1. InSn2Bi (Fm-3m): r2SCAN+rVV10 energy above hull 182 meV/atom, cohesive energy 2.87 eV/atom, states at Fermi level 0.71 per eV per atom, unenhanced Sommerfeld coefficient 6.68 mJ/(mol K²), density 8.40 g/cm³, formation energy with spin-orbit coupling 0.173 eV/atom
2. Sr2CuIn7 (P-4m2): r2SCAN meta-GGA energy above hull 51 meV/atom, cohesive energy 2.78 eV/atom, states at Fermi level 0.26 per eV per atom, unenhanced Sommerfeld coefficient 6.0 mJ/(mol K²), density 6.38 g/cm³
3. Rb2CmNb2O7 (Cmcm): r2SCAN meta-GGA energy above hull 2 meV/atom, cohesive energy 6.00 eV/atom, states at Fermi level 0.08 per eV per atom, unenhanced Sommerfeld coefficient 0.23 ×10⁻⁴ k_B/K per atom, density 6.61 g/cm³, net moment 0.00 μB per formula unit
4. FeCo4Ir15 (P4/mmm): r2SCAN meta-GGA energy above hull 44 meV/atom, cohesive energy 6.51 eV/atom, states at Fermi level 0.89 per eV per atom, unenhanced Sommerfeld coefficient 42.2 mJ/(mol K²), density 19.4 g/cm³, formation energy with spin-orbit coupling 0.007 eV/atom